Computed values

At the PET-OMat-S (machine-learned potential) level, intermetallic FeIr7 (space group Fm-3m) (remark: not the ground state) shows a unit-cell volume (Z = 4) of 452.9 Å³ and a volume per atom of 14.15 Å³.

According to DFT-PBEsol, Cu7Al (space group R-3m) has a unit-cell volume (hexagonal axes) of 282.7 Å³ and a number of formula units Z of 3.

According to PET-MAD-S 1.6 (machine-learned potential), Sc2GeTe (space group R3m) has a unit-cell volume (hexagonal axes, 12 atoms) of 282.9 Å³.

At the PET-MAD-S 1.6+D3(BJ) (machine-learned potential) level, the indium gallium telluride InGaTe5 (space group Cmc21) shows a unit-cell volume (Z = 4) of 943.6 Å³.

At the DFT-r2SCAN level, KNbS3 (space group R3m) shows a unit-cell volume (hexagonal axes) of 358.5 Å³ and a number of formula units Z of 3.

At the PET-OMat-S (machine-learned potential) level, MnP-type ZrTe (space group Pnma) shows a unit-cell volume (Z = 4) of 197.2 Å³.

According to DFT-r2SCAN, Ti2Ge (space group I4/mcm) has a unit-cell volume (Z = 4) of 193.7 Å³ and a volume per atom of 16.14 Å³.

According to DFT-r2SCAN, wurtzite ZnS has a unit-cell volume (4 atoms) of 78.28 Å³.

At the r²SCAN+rVV10 level, Bi2SnO4 (space group P1) shows a unit-cell volume (77 atoms) of 1344 Å³.

According to DFT-r2SCAN, Si7P6S2 (space group P2/m) has a unit-cell volume (60 atoms) of 1442 Å³.

According to DFT-r2SCAN, intermetallic Ca6InGa (space group I4/mmm) has a unit-cell volume (16 atoms) of 553.4 Å³.

According to DFT-r2SCAN, intermetallic CuZn4Ga (space group I4/mcm) has a unit-cell volume of 359.8 Å³, a number of formula units Z of 4 and a volume per atom of 14.99 Å³.